Simulation summary

When Mn1 O8 Sb1 Sn2 [#65] is calculated with r2SCAN + SOC, the Mn orbital magnetic moment (spin quantization axis along [0.02 1 0]) is -0.024 μ_B.

We ran r2SCAN+U+rVV10 on Br2 Cl4 K2 V1 [#87] and found that its absolute difference between majority- and minority-spin VBM energies is 0.20 eV and its width of the fully spin-polarized energy window above the CBM is 0.84 eV.

When Br5 Cl2 K3 Mn2 [#139] is calculated with r2SCAN+U+rVV10, the manganese electric field gradient (V_zz) is -2.07 ×10²¹ V/m², the η of the EFG at Mn is 0.00, the absolute value of the nuclear quadrupole coupling constant of manganese is 16.5 MHz, the highest NQR transition frequency for Mn is 4.94 MHz, the chlorine electric field gradient (V_zz) is 6.12 ×10²¹ V/m² and the η of the EFG at Cl is 0.00.

When Cd4 Na1 P3 [#166] is calculated with r2SCAN + SOC (remark: The undoped crystal's own electrons and holes change the coefficient by 10 μV/K or more up to 10¹⁸ per cm³ at 600 K and up to 10¹⁹ at 900 K, and the second set's often at heavier doping and lower temperature too. Those values, of which some even have their sign reversed, hang on the gap, and on giving electrons and holes the same relaxation time. r2SCAN usually makes a gap too narrow. HSE06 gives these bands a gap of 0.65 eV), the intrinsic conductivity normalised by the relaxation time τ at 300 K is 0.00084 ×10¹⁸ per Ω m s, the intrinsic conductivity normalised by the relaxation time τ at 600 K is 0.091 ×10¹⁸ per Ω m s and the intrinsic conductivity normalised by the relaxation time τ at 900 K is 0.54 ×10¹⁸ per Ω m s.

When Tl4SbBr7 [C2/m] is calculated with r2SCAN+rVV10, the ΔH_f is -0.81 eV atom⁻¹.

When Ru1 Zn2 Zr1 [#123] (on the lattice of ZrRuAu2) is calculated with OFR2 (remark: doubtful), the mean Fermi speed is 4.155 10⁵ m/s.

When In1 O2 Ti4 Zn1 [#187] (+1.2% biaxial strain in the (10-10) plane) is calculated with PET-OMAD-S (machine-learned potential) (remark: without LO-TO splitting), the top zone-centre optical mode is 504 cm⁻¹.

When R-3m TlErS2(0001) on R-3m NaLuS2(0001) is calculated with r2SCAN+rVV10 with HSE06 band edges (remark: 4f levels left out), the VBO (TlErS₂ relative to NaLuS₂) is 1.17 eV and the CBO (TlErS₂ relative to NaLuS₂) is -0.260 eV.

We ran r2SCAN meta-GGA on B1 O4 Sr1 Y1 [#62] (at 600 K) and found that its third- to second-order force ratio F_3/F_2 in percent at classical thermal displacements is 19, its percentage contribution of four-phonon processes to the scattering of heat-carrying phonons is 22 and its percentage of lattice thermal conductivity from wave-like tunnelling is 25.

When Hf1 Zn5 [#189] is calculated with r2SCAN meta-GGA, the maximum ρλ over the transport axes is 25.6 ×10⁻¹⁶ Ω m².

When orthorhombic antimony trisulfide (100) grown on cubic YNiBi(110) is calculated with r2SCAN+rVV10, the work of separation is 1.33 J m-2, the closest atomic contact across the interface is 2.15 Å and the interfacial dipole is 1.05 eV.

When B3 Na1 O5 [#14] is calculated with B3LYP, the calculated smallest direct band-gap energy E_g,dir is 7.22 eV.